crystal  space group  method  remark  result
LaYCS  R3m  HSE06  -  net magnetic moment 0.00 μB per formula unit
PtIn₃ intermetallic  Cmcm, No. 63  r²SCAN  -  net moment 0.00 μB/formula unit
KVAs (potassium vanadium arsenide)  P4/nmm, No. 129  r²SCAN  -  magnetic moment 3.0 μB/formula unit
Mn₄Al₅Cr₃O₁₆ (manganese aluminum chromium oxide)  P2/m, No. 10  r²SCAN+U  -  net magnetic moment 0.00 μB/formula unit
VAlB₄ (vanadium aluminum boride)  Pmmm, No. 47  r²SCAN  -  net moment per formula unit 0.00 μB
LiTi2Te4  Fd-3m  GGA-PBE  another spin order may be lower  net magnetic moment 0.94 μB/formula unit
Sr₂TmInSe₅ (strontium thulium indium selenide)  Cmc2₁, No. 36  r²SCAN+rVV10  4f moments left out  net moment per formula unit 0.00 μB
AgBi5S8  F-43m  r²SCAN+rVV10  -  total magnetization per formula unit 0.00 μB